formula & space group & theory & result \\
\hline
Mg2Zn4Se5Te & P3 & r2SCAN & cell volume 298.6 Å³; number of formula units Z 1; volume per atom 24.88 Å³ \\
Sb5O7I & P21/c & PBE0 & cell volume (Z = 4) 1071 Å³ \\
SnZnS2 & P3m1 & PBEsol & cell volume 89.29 Å³; number of formula units Z 1 \\
strontium gallium sulfide & I-4 & r2SCAN+rVV10 & cell volume (14 atoms) 334.5 Å³ \\
MnAlB & Cmmm & MACE-MPA-0 (machine-learned potential) & cell volume (Z = 4) 133.7 Å³ \\
YFeSc2O6 & Pna21 & r2SCAN+U & cell volume 498.8 Å³; number of atoms in the cell 40 \\
B2 cobalt monoaluminide & - & PBEsol & cell volume 22.49 Å³; number of atoms in the cell 2 \\
Hf2ZrTa3Mn6 & Cmmm & PBEsol & cell volume (24 atoms) 348.7 Å³ \\